Calculated properties

Within SOGGA11, La2Zn3Ge (Pmm2, No. 25) is found to have a computed bandgap energy of 0.00 eV.
Within DFT (PBEsol), Cd3HgS3Te (P3m1, No. 156) (at 4 gigapascals) is found to have a computed bandgap energy of 0.00 eV.
Within hybrid DFT (HSE06), Cu4ZrSe4 (P2/m, No. 10) is found to have a computed bandgap energy of 0.40 eV.
Within DFT (r2SCAN), CaLaSi (Pnma, No. 62) is found to have a computed bandgap energy of 0.00 eV.
Within hybrid DFT (HSE06), TiSbO3Cl (C2/m) is found to have a computed bandgap energy of 2.75 eV.
Mn2InSbO6 (R3) (on the lattice of Mg2InSbO6) was studied in hybrid DFT (HSE06), where its computed bandgap energy equals 1.64 eV.
A statistically disordered mixed crystal of V0.75Sn0.25O2 (Pmma, No. 51) was studied in hybrid DFT (HSE06) (remark: The cell didn't keep the structure that is given, since the atoms of one kind of site moved 0.18 Å together, so its values are those of a distorted form), where its computed bandgap energy equals 1.98 eV.
In6P3AsSb2 (P3m1, No. 156) ([1-100] axis strained uniaxially by -1.5%) was studied in HISS, where its computed bandgap energy equals 0.30 eV.